Computed values

[rev-vdW-DF2] WZrS3Se (P3m1): volume of the unit cell (Z = 1) = 124.8 Å³
[GGA-PBEsol] LaFeO3 (lanthanum iron oxide) (R-3c): volume of the unit cell (hexagonal axes, 30 atoms) = 335.8 Å³, volume per atom = 11.19 Å³
[r2SCAN+rVV10] ZrCl4 (zirconium chloride) (P2/c): volume of the unit cell (10 atoms) = 271.9 Å³
[GGA-PBE] BaSr2Au2Sb2 (Immm): volume of the unit cell = 450.1 Å³, number of atoms in the cell = 14
[r²SCAN] (NH4)2KSiF7 (P212121): volume of the unit cell = 698.4 Å³, number of atoms in the cell = 76
[r²SCAN] Ta5Mo4Co (P4/mmm): volume of the unit cell = 162.4 Å³, number of atoms in the cell = 10
[PET-OMat-S (machine-learned potential)] ZnMn3Te4 (P-3m1): volume of the unit cell (Z = 1) = 188.1 Å³
[PET-OMat-S (machine-learned potential)] NbC (columbium carbide) (P-6m2): volume of the unit cell = 23.51 Å³, number of atoms in the cell = 2
[PET-OMAD-S (machine-learned potential)] rock-salt potassium bromide (Fm-3m): volume of the unit cell = 280.9 Å³, number of formula units Z = 4
[r²SCAN] LaTl5Te4 (C2/m): volume of the unit cell (20 atoms) = 768.1 Å³
[AM05] CdPb4Se3Te2 (Cm): volume of the unit cell = 590.8 Å³, number of formula units Z = 2
[AM05] ordered Mg0.4Cd0.6S (R3m): volume of the unit cell (hexagonal axes, 30 atoms) = 731.8 Å³, volume per atom = 24.39 Å³